Calculated properties

Task: estimate the r2SCAN result for ordered Rb0.75Na0.25Si (No. 14).
Answer: principal EFG component V_zz at the Na site 1.41 ×10²¹ V/m², (V_xx − V_yy)/V_zz at the Na site 0.73, absolute value of the nuclear quadrupole coupling constant of sodium 3.54 MHz and position of the highest-frequency peak in the sodium NQR spectrum 1.92 MHz

Q: What does r2SCAN give for Sr2ZnGa (No. 11)?
A: The principal EFG component V_zz at the Zn site is -7.77 ×10²¹ V/m², the (V_xx − V_yy)/V_zz at the Zn site is 0.96, the absolute value of the nuclear quadrupole coupling constant of zinc is 22.9 MHz, the position of the highest-frequency peak in the zinc NQR spectrum is 6.10 MHz, the principal EFG component V_zz at the Ga site is 4.04 ×10²¹ V/m² and the (V_xx − V_yy)/V_zz at the Ga site is 0.98.